Computed values

- Pt3Pd2Cu (space group P-3m1): PET-OMat-S (machine-learned potential) unit cell volume 89.40 Å³, number of atoms in the cell 6
- Ga2 S3 Te1 Tl2 (space group P3m1): HSE06+D3(BJ) unit cell volume 204.0 Å³, number of formula units Z 1
- rubidium vanadium iodide RbVI$_3$ (space group P6$_3$/mmc): GGA-PBE volume of the conventional unit cell 392.1 Å³, number of atoms in the cell 10
- Sc3PdPt2Sn3 (space group P-62m): WC conventional cell volume 171.4 Å³, number of formula units Z 1
- yttrium tantalate (space group I4$_1$/amd): r2SCAN meta-GGA volume of the unit cell 351.7 Å³, number of atoms in the cell 24, volume per atom 14.66 Å³
- Ga6 S3 Se2 Te1 (space group Cm): PBE+D3(BJ) cell volume V (Z = 2) 574.9 Å³
- tantalum tungsten niobium carbide TaWNb$_2$C$_4$ (space group P3m1): r2SCAN meta-GGA cell volume 89.96 Å³, number of formula units Z 1
- sodium copper manganese chloride Na$_2$CuMnCl$_6$ (space group P1): r²SCAN+U unit-cell volume (10 atoms) 245.1 Å³
- Rb3Y2ThS6 (space group C2/m): r²SCAN+rVV10 unit cell volume (24 atoms) 656.9 Å³
- scandium lutetium oxide ScLuO$_3$ (space group P3m1): GGA-PBE unit cell volume 60.09 Å³, number of atoms in the cell 5
- Sn4SSe3 (space group Imma): DFT-LDA conventional cell volume 799.3 Å³, number of formula units Z 4, volume per atom 24.98 Å³
- monoclinic zinc tungstate: PET-MAD-S 1.6 (machine-learned potential) volume of the unit cell 131.2 Å³, number of formula units Z 2